Compound; Space group; System; Theory; Remark; Effective mass of electrons [m₀]
C18H10Cl2; P-1; under an applied pressure of 1 GPa; r²SCAN+D3(BJ)-ATM; doubtful; 4.35
Sr3LaY3O9; R3; -; DFT-LDA; -; 0.44
RbAgTiF6; P312; -; r2SCAN meta-GGA; -; 42.00
La3NpO7; P-1; -; r2SCAN meta-GGA; -; 30.00
C8H8CoN4O2S2; P21/c; -; r²SCAN+rVV10; -; 6.40
C12H11N3OS; P-1; -; r²SCAN+rVV10; -; 2.30
C17H19IrOS; P-1; -; r²SCAN+rVV10; -; 22.00
CdPbF6; R-3; -; GGA-PBEsol; -; 0.34
Tb5As2O10Cl; C2/m; -; r2SCAN meta-GGA; -; 1.40
KNaHgSe2; P2/c; -; r²SCAN+rVV10; -; 0.37
Al3As2Sb; Imm2; -; vdW-DF3-opt1; -; 0.33
Cs2TlCrBr6; Fm-3m; -; r²SCAN+U+rVV10; -; 5.50
BaBiF7; Pa-3; -; r2SCAN meta-GGA; -; 0.87
r-boron nitride; R3m; [1-100]–[11-20] shear strain: +4.5%; AK13; -; 0.63
GdAu2O4; C2/c; -; r2SCAN meta-GGA; -; 4.10
Fr2NpI6; Fm-3m; -; r²SCAN+rVV10; -; 5.70
LiTlTc2O8; C2/m; -; r2SCAN meta-GGA; -; 1.90
Na2GaBS4; I-4; -; r2SCAN meta-GGA; -; 0.64
Rb2HfSeS2; Cmcm; -; r²SCAN+rVV10; -; 0.70
NbRhSi; F-43m; -; GGA-PBEsol; -; 0.17
C24H22Cu2I2N4; P-1; -; r²SCAN+rVV10; -; 3.10
PtSi64; P-43m; -; r2SCAN meta-GGA; -; 0.31
lanthanum lutetium oxide (LaLuO3); P63/mmc; -; r2SCAN meta-GGA; -; 0.44
Cu2InGaO4; C2/m; -; GGA-PBEsol; -; 0.46